Formula & Symmetry & Case & Method & Remark & Result \\
\hline
BaCuInSi$_2$ & I$\bar{4}$m2, #119 & - & LAK & - & theoretical band gap E$_g$ 0.0 eV \\
KAgO & I4/mmm & Ni on Ag's site & r²SCAN with HSE06 band edges & - & ZPL energy for electron capture by the +1 charge state 1.88 eV; reorganization energy for electron capture by the q = +1 defect 0.41 eV; mean phonon energy E$_{ph}$ for capture of an electron by the +1 charge state 50 meV; lower bound on the electron–phonon coupling strength (Huang–Rhys S) for electron capture at defect charge +1 8.1; classical electron capture barrier ΔE$_b$ (initial charge +1) 1.33 eV; PL peak position for radiative electron capture by the +1 charge state 1.48 eV \\
MnCo2Ge & Fm-3m & at 2.5 GPa & HISS & doubtful & lowest ω$_{opt}$(Γ) (< 0 if imaginary) 178.4 cm^-1 \\
C$_{18}$H$_{17}$N$_3$O & P2$_1$/m, #11 & - & r²SCAN+rVV10 & - & ΔE$_f$ -0.1 eV/atom \\
CdGeAsP & Cc & holes & r²SCAN+SOC & The undoped crystal's own electrons and holes change the coefficient by 10 μV/K or more up to 10¹⁸ per cm³ at 900 K, and the second set's often at heavier doping and lower temperature too. Those values hang on the gap, and on giving electrons and holes the same relaxation time. r2SCAN usually makes a gap too narrow. HSE06 gives these bands a gap of 1.06 eV & (PF/τ)_max (300 K, abs(S) ≥ 100 μV/K) 6.1 ×10¹⁰ W/(m K² s); (PF/τ)_max (600 K, abs(S) ≥ 100 μV/K) 30 ×10¹⁰ W/(m K² s) \\
Tl3Sc2InTe6 & C2/m & - & r²SCAN+rVV10 & - & shortest Sc–Te bond length 2.95 Å; shortest In–Te bond length 2.99 Å; shortest Tl–Te bond length 3.38 Å \\
O$_7$STe$_2$ & Pmn2$_1$, #31 & C substituting for O (C$_{O}$), 2a site (0, 0.36, 0.78), most favorable growth conditions for the defect & r²SCAN+rVV10 with HSE06 band edges & The perfect crystal gains by a distortion that a defect or a carrier set off in another calculation, so it is probably unstable at 0 K, and these numbers are for the undistorted form & energy of defect formation with the Fermi level at the gap centre 4.32 eV \\
Co$_3$Sc$_2$Zn & P6$_3$/mmc, #194 & - & r2SCAN & - & main component V$_{zz}$ of the EFG tensor at Sc -0.88 ×10²¹ V/m²; EFG asymmetry parameter η at the Sc site 0.00; absolute value of eQV_zz/h at the scandium nucleus 4.70 MHz; frequency of the uppermost Sc NQR line 1.01 MHz; main component V$_{zz}$ of the EFG tensor at Co 0.96 ×10²¹ V/m²; EFG asymmetry parameter η at the Co site 0.22 \\
hafnium zirconate (HfZrO$_4$) & Pc, #7 & Y-Ti pair (Y$_{Zr}$–Ti$_{Hf}$), compositionally ordered alloy & r2SCAN & - & (0/−) thermodynamic transition level above the valence band edge 0.10 eV; (−/2−) thermodynamic transition level above the valence band edge 3.48 eV; (2−/3−) thermodynamic transition level above the valence band edge 4.44 eV \\
CsF$_6$Ga$_3$O$_6$Se$_2$ & P6$_3$mc, #186 & evaluated at temperature T = 300 K & r2SCAN & - & cubic anharmonicity of the forces at classical thermal amplitudes as a percentage of the harmonic term 16; % of heat-carrying phonon scattering from 4ph processes 13; 100 × κ$_C$/(κ$_P$ + κ$_C$) 13 \\
AgIn$_2$NbZr$_4$ & I4/mcm, #140 & - & r2SCAN & the magnetic order is undecided & net spin moment 0.0 μB per atom \\
RuScZn$_5$ & P4/mmm, #123 & in the ScRuAl$_5$ lattice & vdW-DF2 & - & theoretical band gap E$_g$ 0.0 eV \\
AgAu$_8$ & I4/mmm, #139 & ε_[110] = +1%, uniaxial & r2SCAN & - & volume 18 A^3/atom \\
Pd4Pt2Au3Bi & P4mm & - & r²SCAN+rVV10 & - & ΔE$_f$ -0.1 eV/atom \\
AlLa$_3$S$_6$ & Cmc2$_1$, #36 & - & r²SCAN+rVV10 & - & volume 26 A^3/atom \\
CaIr2P2 & P3221 & electrons & r²SCAN+SOC & The undoped crystal's own electrons and holes change the coefficient by 10 μV/K or more up to 10¹⁸ per cm³ at 300 K, up to 10¹⁹ at 600 K and up to 10²⁰ at 900 K, and the second set's often at heavier doping and lower temperature too. Those values hang on the gap, and on giving electrons and holes the same relaxation time. r2SCAN usually makes a gap too narrow. HSE06 gives these bands a gap of 0.57 eV & Seebeck coefficient S at T = 600 K and doping concentration 1e+18 cm⁻³ -72 uV/K; Seebeck coefficient S at T = 600 K and doping concentration 1e+19 cm⁻³ -209 uV/K; Seebeck coefficient S at T = 600 K and doping concentration 1e+20 cm⁻³ -300 uV/K; Seebeck coefficient S at T = 600 K and doping concentration 1e+21 cm⁻³ -134 uV/K \\
Ga$_3$GeRu$_4$ & Pmmm, #47 & - & r2SCAN & - & stiffness coefficient c$_{44}$ 91.2 GPa; stiffness coefficient c$_{55}$ 98.3 GPa; stiffness coefficient c$_{66}$ 99.1 GPa \\
Fe2SiO3Se & P-1 & - & r²SCAN+rVV10 & - & ρ$_{calc}$ 4.31 g cm⁻³; energy relative to the most stable decomposition products 82 meV per atom; atomization energy per atom 5.46 eV/atom \\
CoPdSi & P4/nmm, #129 & neutral vacant Pd site (Va$_{Pd}$), vs. pure elements, 24 atoms/cell & PBEsol & - & formation energy E$_f$ 2.3 eV \\
AuBr$_2$ClRb & I4/mmm, #139 & - & r2SCAN & - & E$_g$ (r2SCAN, no SOC) 0.29 eV \\
silicon/a-Sr$_{0.8}$Si$_{0.2}$O$_{1.2}$ interface & - & - & r²SCAN with hybrid band edges & a learned potential made the glass; this method failed its lab check & valence band offset (barrier for holes) 2.625 eV \\
In$_6$Se$_7$ & P2$_1$/m, #11 & Cl substituting for Se (Cl$_{Se}$), 2e Wyckoff site, (x, y, z) = (0.83, 0.25, 0.97) & HSE06 & further charges may be stable & (+/0) thermodynamic transition level above the valence band edge 0.31 eV; (+/0) thermodynamic transition level below the conduction band edge 0.00 eV \\
Y2CdGe2 & P4/mbm & electrons & HSE06+SOC & - & Seebeck coefficient S at T = 600 K and doping concentration 1e+18 cm⁻³ 1 uV/K; Seebeck coefficient S at T = 600 K and doping concentration 1e+19 cm⁻³ 1 uV/K; Seebeck coefficient S at T = 600 K and doping concentration 1e+20 cm⁻³ 1 uV/K; Seebeck coefficient S at T = 600 K and doping concentration 1e+21 cm⁻³ 3 uV/K \\
AsLaPd & P$\bar{6}$m2, #187 & - & r2SCAN & - & volume 23 A^3/atom \\